First-principles data

Pr2(CN2)NBr in No. 65 | r2SCAN | volume of the conventional unit cell: 511.8 Å³ | number of atoms in the cell: 28
Ca3N2 in No. 167 | optB88-vdW | volume of the conventional unit cell (hexagonal axes, Z = 6): 549.9 Å³ | volume per atom: 18.33 Å³